crystal  symmetry  method  r2SCAN band gap before spin-orbit correction [eV]
C12H10CdN2O8  P2/c  DFT-r2SCAN  2.70
orthorhombic PtGeAs  No. 61  DFT-r2SCAN  0.15